Fr₃YF₆ (I4/m) was studied in BEEF-vdW, where its unit cell volume equals 538.6 Å³ and its number of atoms in the cell equals 20.

Within GGA-PBEsol, FePtNi₆ (Pmm2) is found to have a conventional cell volume of 89.23 Å³ and a number of formula units Z of 1.

wolframite-type MgMoO₄ (P2/c) was studied in LDA, where its cell volume (12 atoms) equals 126.0 Å³ and its volume per atom equals 10.50 Å³.

PbSn₄HgSe₆ (P2/m) was studied in MS-PBEl, where its unit cell volume (Z = 1) equals 326.1 Å³.

rhodochrosite (MnCO₃) (R-3c) was studied in SCAN, where its conventional cell volume (hexagonal axes) equals 303.9 Å³, its number of atoms in the cell equals 30 and its volume per atom equals 10.13 Å³.

Within r²SCAN, LiHg10Zn6RuO18 (P1) is found to have a volume of the conventional unit cell of 533.9 Å³ and a number of formula units Z of 1.

ZnGa₂S₄ (P-42m) was studied in HSE, where its conventional cell volume equals 147.0 Å³ and its number of formula units Z equals 1.

B2 TiFe was studied in GGA-PBEsol, where its cell volume (2 atoms) equals 24.74 Å³.

ThWSi₂ (Pnma) was studied in r²SCAN, where its cell volume equals 304.5 Å³ and its number of formula units Z equals 4.

MgCu₄Tl (F-43m) was studied in rVV10, where its cell volume V equals 372.3 Å³ and its number of formula units Z equals 4.

SbGaTe₃ (P2₁/m) was studied in LDA, where its conventional cell volume equals 302.4 Å³ and its number of atoms in the cell equals 10.

chalcopyrite In₀.₅Al₀.₅As was studied in HSE06+D3, where its unit cell volume equals 391.7 Å³, its number of atoms in the cell equals 16 and its volume per atom equals 24.48 Å³.

Within r²SCAN, ordered Ga₀.₄Al₀.₆As₀.₆Sb₀.₄ (I-4m2) is found to have a volume of the unit cell of 507.8 Å³ and a number of atoms in the cell of 20.

cotunnite-type SrH₂ was studied in GGA-PBE, where its volume of the unit cell (Z = 4) equals 179.4 Å³.

KBrF₆ (R-3m) was studied in r²SCAN, where its cell volume (hexagonal axes) equals 362.7 Å³ and its number of formula units Z equals 3.

CoRuAg (I4mm) was studied in BEEF-vdW (remark: doubtful), where its volume of the conventional unit cell (6 atoms) equals 86.71 Å³.